{"formula": "ReO3-type FeF3", "sg": "Pm-3m, No. 221", "xc": "r2SCAN+U", "swelling on filling with Li [%]": -6.4, "mean voltage on filling with Li [V]": 3.32, "mean binding energy of Li in the voids [eV per atom]": 3.32, "energy above rivals once filled with Li [meV per atom]": 28, "mean voltage of filling it with Li [V]": 3.32}